With r2SCAN shifted to the HSE06 gap, we obtain for CdBi$_2$GeO$_6$ (Pbcn, no. 60) a threshold energy for direct absorption of 1 per micrometer of 3.66 eV, a calculated onset energy in excess of the band gap E$_g$ of 0.51 eV, a threshold energy for direct absorption of 10 per micrometer of 4.55 eV, a direct absorption coefficient at 589 nm of 0.00 per μm and a photovoltaic efficiency limit of a 0.5 μm film from direct optical transitions of 0.7 %.